Simulation summary

| crystal | symmetry | system | functional | remark | result |
|---|---|---|---|---|---|
| 3C-SiC | #216 | Rh replacing Si (Rh_{Si}) | DD-RSH-CAM | further charges may be stable | (0/+1) level relative to the valence band maximum 1.85 eV; (0/+1) level's depth below the conduction band minimum 0.60 eV; (-1/0) level relative to the valence band maximum 2.30 eV; (-1/0) level's depth below the conduction band minimum 0.16 eV |
| Ni3Ir2Cu | #70 | - | r2SCAN | - | volume per atom 12.1 Å^3/atom |
| Zr2IrAl3 | #166 | - | r2SCAN | - | average volume of zirconium atoms by Bader partitioning 15.7 Å^3; average volume of iridium atoms by Bader partitioning 32.7 Å^3; average volume of aluminum atoms by Bader partitioning 12.7 Å^3 |
| Cu4SnSb | F-43m | - | r2SCAN | - | E_f 0.16 eV per atom |